Formula; Symmetry; Functional; Result
La₇Ga₁₆ZrO₃₆ (lanthanum gallium zirconium oxide); P1; r²SCAN; "cell volume 774.0 Å³; number of formula units Z 1"
AgHg₂BSe₄; I4̄; LDA; "cell volume 367.5 Å³; number of formula units Z 2; volume per atom 22.97 Å³"
ZnMn₂Te₄ (zinc manganese telluride); Fd3̄m; PBE; cell volume (Z = 8) 1518 Å³
antiferrodistortive SrTiO₃; -; LDA; "cell volume 229.7 Å³; number of formula units Z 4; volume per atom 11.48 Å³"
K₂Na₂Sm₄Nb₂O₁₃; C2/c; r²SCAN; "cell volume (Z = 4) 1375 Å³; volume per atom 14.95 Å³"
GaAs (gallium arsenide); -; PBEsol; cell volume (8 atoms) 181.4 Å³
Hg3ZnTe4; I-42m; r²SCAN; cell volume (16 atoms) 536.6 Å³
Hf-Au-Cu-Zn compound HfAuCuZn; F4̄3m; PBEsol; "cell volume 252.0 Å³; number of atoms in the cell 16; volume per atom 15.75 Å³"